Calculated properties

Compound  Space group  Method  Result
triclinic cadmium mercury sulfide (CdHg2S3)  #1  PET-OMat-S+D3(BJ) (machine-learned potential)  unit cell volume 273.0 Å³; number of formula units Z 2; volume per atom 22.75 Å³
trigonal intermetallic PtNiCu3  #156  PET-OMat-S (machine-learned potential)  unit cell volume (Z = 1) 68.64 Å³
cubic intermetallic NbRuNiAl  #216  HSE06 hybrid DFT  unit cell volume 222.4 Å³; number of atoms in the cell 16; volume per atom 13.90 Å³
cubic lead magnesium telluride (Pb15MgTe16)  #229  HSEsol  unit cell volume 2108 Å³; number of atoms in the cell 64
tetragonal intermetallic Ti4IrCu  #123  DFT-LDA  unit cell volume 87.40 Å³; number of atoms in the cell 6
trigonal SnPbCO  #156  rev-vdW-DF2  unit cell volume (4 atoms) 76.93 Å³
A15 SnMo3  #223  r2SCAN-L  unit cell volume (8 atoms) 133.6 Å³
orthorhombic intermetallic SrAuZn2Sn  #44  DFT (PBEsol)  unit cell volume (Z = 2) 218.1 Å³; volume per atom 21.81 Å³
Ti2CGe MAX phase  -  PET-OMat-S (machine-learned potential)  unit cell volume (Z = 2) 107.5 Å³
orthorhombic zirconium titanium ruthenium nitride (Zr4TiRuN6)  #38  DFT (PBEsol)  unit cell volume 271.5 Å³; number of formula units Z 2
tetragonal scandium niobium germanide (ScNbGe)  #129  DFT (PBEsol)  unit cell volume (Z = 2) 110.9 Å³
orthorhombic intermetallic Fe2CoPt  #47  PET-OMat-S (machine-learned potential)  unit cell volume 50.99 Å³; number of atoms in the cell 4; volume per atom 12.75 Å³